Simulation summary

BaLa2O4 (Fd-3m), at 600 K
functional: DFT (r2SCAN)
median phonon mean free path for heat conduction: 45 nm
median vg of heat-carrying phonons: 2.2 km s⁻¹
median relaxation time τ of the heat carriers: 15 ps

La2Se4Sr (Fd-3m), at 600 K
functional: r2SCAN+rVV10
median phonon mean free path for heat conduction: 8.7 nm
median vg of heat-carrying phonons: 1.7 km s⁻¹
median relaxation time τ of the heat carriers: 5.4 ps

Er2MgSe4 (Fd-3m), at 600 K
functional: r2SCAN+rVV10
median phonon mean free path for heat conduction: 56 nm
median vg of heat-carrying phonons: 1.8 km s⁻¹
median relaxation time τ of the heat carriers: 20 ps

Ca4F5N (Immm), at 300 K
functional: DFT (r2SCAN)
median phonon mean free path for heat conduction: 8.9 nm
median vg of heat-carrying phonons: 3.0 km s⁻¹
median relaxation time τ of the heat carriers: 3.0 ps

NaLa2IrO6 (P21/c), at 600 K
functional: DFT (r2SCAN)
median phonon mean free path for heat conduction: 12 nm
median vg of heat-carrying phonons: 2.5 km s⁻¹
median relaxation time τ of the heat carriers: 5.0 ps

CoGaMn2 (Imm2), at 300 K
functional: DFT (r2SCAN)
median phonon mean free path for heat conduction: 16 nm
median vg of heat-carrying phonons: 2.7 km s⁻¹
median relaxation time τ of the heat carriers: 6.0 ps

ordered Mg0.5Cd0.5Se (P-4m2), at 300 K
functional: r2SCAN+rVV10
median phonon mean free path for heat conduction: 74 nm
median vg of heat-carrying phonons: 1.9 km s⁻¹
median relaxation time τ of the heat carriers: 39 ps

FeIn2S4 (I-42m), at 600 K
functional: r2SCAN+rVV10
median phonon mean free path for heat conduction: 42 nm
median vg of heat-carrying phonons: 2.3 km s⁻¹
median relaxation time τ of the heat carriers: 16 ps